Calculated properties

At the rVV10 level, CI2OS (No. 14) shows a volume per atom of 28.2 A^3/atom.
At the HSE06 level, Tl3As2F9 (No. 164) shows a calculated minimum direct band gap of 4.36 eV, a calculated Eg (with SOC) of 3.29 eV and a calculated direct gap Eg,dir with spin-orbit coupling included of 3.76 eV.
At the HSE06 level, RbHgGaF6 (No. 149) shows a wavenumber of the lowest-lying optical phonon at the Brillouin zone centre (negative if imaginary) of 48.00 cm⁻¹.
According to r2SCAN+U, SrCmVO4 (No. 39) has a hole mass along the a-axis of 2.4 m₀, a b-axis hole mass mh,b of 3.1 m₀ and a hole effective mass along the c axis of 27 m₀.
According to LDA, rock-salt lead(II) selenide (-1.2% strain applied along the [111] axis) has a wavenumber of the lowest-lying optical phonon at the Brillouin zone centre (negative if imaginary) of 57.13 cm⁻¹.
At the r2SCAN+rVV10 level, Rb6ZnTe4 (No. 186) shows a calculated minimum direct band gap of 1.72 eV and a calculated Eg (with SOC) of 1.55 eV.
At the r2SCAN level, TaV2AuN (No. 123) shows an average spin moment per V atom including induced moments of 1.89 μB.
According to r2SCAN+rVV10, γ′-Cu3Al(100) deposited on trirutile zinc antimonate (101) has a shortest nearest-neighbor distance across the interface of 1.74 Å and a potential step due to the interface dipole of -1.06 eV.